First-principles data

Within r²SCAN, BaAg3Al2 (Cmcm) is found to have an energy above the convex hull of 0.0 meV/atom, a cohesive energy of 3.26 eV atom⁻¹, a total DOS at the Fermi energy of 0.45 per eV per atom, an unrenormalized Sommerfeld coefficient γ_0 of 6.30 mJ/(mol K²) and a crystal density of 6.36 g cm⁻³.
PtRhMgY (F-43m) was studied in r²SCAN, where its energy above the convex hull equals 49 meV/atom, its cohesive energy equals 5.12 eV atom⁻¹, its total DOS at the Fermi energy equals 0.51 per eV per atom, its unrenormalized Sommerfeld coefficient γ_0 equals 4.80 mJ/(mol K²), its crystal density equals 9.49 g cm⁻³ and its ΔH_f (incl. SOC) equals -0.863 eV atom⁻¹.
Within r²SCAN+rVV10, Bi3La4Te (I4/mmm) is found to have an energy above the convex hull of 0.0 meV/atom, a cohesive energy of 4.85 eV atom⁻¹, a total DOS at the Fermi energy of 0.30 per eV per atom, an unrenormalized Sommerfeld coefficient γ_0 of 5.68 mJ/(mol K²), a crystal density of 7.62 g cm⁻³ and a ΔH_f (incl. SOC) of -1.453 eV atom⁻¹.
BiAu2Ca8 (C2/m) was studied in r²SCAN, where its energy above the convex hull equals 88 meV/atom, its cohesive energy equals 2.88 eV atom⁻¹, its total DOS at the Fermi energy equals 0.54 per eV per atom, its unrenormalized Sommerfeld coefficient γ_0 equals 14.1 mJ/(mol K²), its crystal density equals 4.27 g cm⁻³ and its ΔH_f (incl. SOC) equals -0.535 eV atom⁻¹.
Within r²SCAN, Mn2CrV6 (C2/m) is found to have an energy above the convex hull of 46 meV/atom, a cohesive energy of 4.28 eV atom⁻¹, a total DOS at the Fermi energy of 0.93 per eV per atom, an unrenormalized Sommerfeld coefficient γ_0 of 19.71 mJ/(mol K²) and a crystal density of 6.72 g cm⁻³.
Within r²SCAN+rVV10, Tl3Se2S (Immm) is found to have an energy above the convex hull of 30 meV/atom, a cohesive energy of 2.92 eV atom⁻¹, a total DOS at the Fermi energy of 0.38 per eV per atom, an unrenormalized Sommerfeld coefficient γ_0 of 5.34 mJ/(mol K²), a crystal density of 8.60 g cm⁻³ and a ΔH_f (incl. SOC) of -0.284 eV atom⁻¹.
Within r²SCAN, ZrYAs (I4/mmm) is found to have an energy above the convex hull of 76 meV/atom, a cohesive energy of 5.36 eV atom⁻¹, a total DOS at the Fermi energy of 0.80 per eV per atom, an unrenormalized Sommerfeld coefficient γ_0 of 5.64 mJ/(mol K²) and a crystal density of 6.36 g cm⁻³.
Within r²SCAN, Zn2TiSi (P4/mmm) is found to have an energy above the convex hull of 67 meV/atom, a cohesive energy of 3.40 eV atom⁻¹, a total DOS at the Fermi energy of 0.26 per eV per atom, an unrenormalized Sommerfeld coefficient γ_0 of 2.44 mJ/(mol K²) and a crystal density of 6.12 g cm⁻³.
In3CuPt2YGd2 (Amm2) was studied in r²SCAN, where its energy above the convex hull equals 0.0 meV/atom, its cohesive energy equals 4.76 eV atom⁻¹, its total DOS at the Fermi energy equals 0.56 per eV per atom, its unrenormalized Sommerfeld coefficient γ_0 equals 11.97 mJ/(mol K²), its crystal density equals 10.28 g cm⁻³ and its ΔH_f (incl. SOC) equals -0.911 eV atom⁻¹.
Within r²SCAN, Ac3VN5 (I4/mcm) is found to have an energy above the convex hull of 0.0 meV/atom, a cohesive energy of 5.71 eV atom⁻¹, a total DOS at the Fermi energy of 0.32 per eV per atom, an unrenormalized Sommerfeld coefficient γ_0 of 6.75 mJ/(mol K²), a crystal density of 8.98 g cm⁻³ and a ΔH_f (incl. SOC) of -1.360 eV atom⁻¹.
Ag3Ru2La4 (C2/c) was studied in r²SCAN, where its energy above the convex hull equals 85 meV/atom, its cohesive energy equals 4.30 eV atom⁻¹, its total DOS at the Fermi energy equals 0.78 per eV per atom, its unrenormalized Sommerfeld coefficient γ_0 equals 16.56 mJ/(mol K²) and its crystal density equals 7.58 g cm⁻³.
Within r²SCAN, La5Cu2Au5 (C2/m) is found to have an energy above the convex hull of 42 meV/atom, a cohesive energy of 4.42 eV atom⁻¹, a total DOS at the Fermi energy of 0.63 per eV per atom, an unrenormalized Sommerfeld coefficient γ_0 of 17.9 mJ/(mol K²), a crystal density of 9.95 g cm⁻³ and a ΔH_f (incl. SOC) of -0.732 eV atom⁻¹.
Within r²SCAN, La3Pd4Ga2 (C2/m) is found to have an energy above the convex hull of 41 meV/atom, a cohesive energy of 4.61 eV atom⁻¹, a total DOS at the Fermi energy of 0.59 per eV per atom, an unrenormalized Sommerfeld coefficient γ_0 of 12.51 mJ/(mol K²) and a crystal density of 8.15 g cm⁻³.
Within r²SCAN+rVV10, Tl3Sc2CrTe6 (C2/m) is found to have an energy above the convex hull of 23 meV/atom, a cohesive energy of 3.69 eV atom⁻¹, a total DOS at the Fermi energy of 0.11 per eV per atom, an unrenormalized Sommerfeld coefficient γ_0 of 3.1 mJ/(mol K²), a crystal density of 6.97 g cm⁻³ and a ΔH_f (incl. SOC) of -0.804 eV atom⁻¹.
Within r²SCAN, Zr2MgSc3 (P4/mmm) is found to have an energy above the convex hull of 21 meV/atom, a cohesive energy of 4.20 eV atom⁻¹, a total DOS at the Fermi energy of 1.11 per eV per atom, an unrenormalized Sommerfeld coefficient γ_0 of 15.66 mJ/(mol K²) and a crystal density of 3.98 g cm⁻³.
AlZn4Cu (Fmmm) was studied in r²SCAN, where its energy above the convex hull equals 79 meV/atom, its cohesive energy equals 2.24 eV atom⁻¹, its total DOS at the Fermi energy equals 0.22 per eV per atom, its unrenormalized Sommerfeld coefficient γ_0 equals 3.12 mJ/(mol K²) and its crystal density equals 6.50 g cm⁻³.
ordered Ba0.5Ca0.5AgAu (P-3m1) was studied in r²SCAN, where its energy above the convex hull equals 10 meV/atom, its cohesive energy equals 3.35 eV atom⁻¹, its total DOS at the Fermi energy equals 0.30 per eV per atom, its unrenormalized Sommerfeld coefficient γ_0 equals 2.10 mJ/(mol K²), its crystal density equals 8.46 g cm⁻³ and its ΔH_f (incl. SOC) equals -0.568 eV atom⁻¹.
AlZnBaGe2 (I-4m2) was studied in r²SCAN, where its energy above the convex hull equals 53 meV/atom, its cohesive energy equals 3.39 eV atom⁻¹, its total DOS at the Fermi energy equals 0.33 per eV per atom, its unrenormalized Sommerfeld coefficient γ_0 equals 3.90 mJ/(mol K²) and its crystal density equals 5.43 g cm⁻³.
Ag3ScY2 (P4/mmm) was studied in r²SCAN, where its energy above the convex hull equals 10 meV/atom, its cohesive energy equals 3.77 eV atom⁻¹, its total DOS at the Fermi energy equals 0.60 per eV per atom, its unrenormalized Sommerfeld coefficient γ_0 equals 8.46 mJ/(mol K²) and its crystal density equals 6.73 g cm⁻³.
Within r²SCAN, Ba6Au3Ge (P21/m) is found to have an energy above the convex hull of 62 meV/atom, a cohesive energy of 3.25 eV atom⁻¹, a total DOS at the Fermi energy of 0.66 per eV per atom, an unrenormalized Sommerfeld coefficient γ_0 of 15.7 mJ/(mol K²), a crystal density of 6.00 g cm⁻³ and a ΔH_f (incl. SOC) of -0.611 eV atom⁻¹.
RuMgSi (Pnma) was studied in r²SCAN, where its energy above the convex hull equals 0.0 meV/atom, its cohesive energy equals 4.74 eV atom⁻¹, its total DOS at the Fermi energy equals 0.36 per eV per atom, its unrenormalized Sommerfeld coefficient γ_0 equals 2.58 mJ/(mol K²) and its crystal density equals 5.55 g cm⁻³.
MnAg4Se4 (I-42m) was studied in r²SCAN, where its energy above the convex hull equals 82 meV/atom, its cohesive energy equals 2.99 eV atom⁻¹, its total DOS at the Fermi energy equals 0.21 per eV per atom, its unrenormalized Sommerfeld coefficient γ_0 equals 4.50 mJ/(mol K²) and its crystal density equals 6.58 g cm⁻³.
Within r²SCAN, Pt5Y3 (Cmmm) is found to have an energy above the convex hull of 107 meV/atom, a cohesive energy of 6.24 eV atom⁻¹, a total DOS at the Fermi energy of 0.31 per eV per atom, an unrenormalized Sommerfeld coefficient γ_0 of 5.76 mJ/(mol K²), a crystal density of 13.27 g cm⁻³ and a ΔH_f (incl. SOC) of -1.088 eV atom⁻¹.
Within r²SCAN, SnAu2Ba2 (Immm) is found to have an energy above the convex hull of 29 meV/atom, a cohesive energy of 3.64 eV atom⁻¹, a total DOS at the Fermi energy of 0.28 per eV per atom, an unrenormalized Sommerfeld coefficient γ_0 of 3.30 mJ/(mol K²), a crystal density of 8.57 g cm⁻³ and a ΔH_f (incl. SOC) of -0.792 eV atom⁻¹.